La5Ca3N7 (#160) by r2SCAN => magnetic moment 0.00 μB/formula unit
Sc2TeS2 (#71) by r2SCAN+rVV10 => magnetic moment per formula unit 0.00 μB